First-principles data

formula, symmetry, case, functional, Os Mössbauer isomer shift with respect to the ¹⁸⁹Ir source [mm/s]
C13H11N3O2Os, P-1, Mössbauer signal from 189Os nuclei, r2SCAN+rVV10, -0.17
CsPaOsO6, Imma, 189Os Mössbauer spectrum, r2SCAN meta-GGA, -0.95
CsOsP2O8, P-3, Mössbauer signal from 189Os nuclei, r2SCAN meta-GGA, 0.28
K3FeOs2O9, P-3m1, 189Os Mössbauer spectrum, r2SCAN meta-GGA, -0.77
Os4PrAs12, Im-3, Mössbauer signal from 189Os nuclei, r2SCAN meta-GGA, 0.45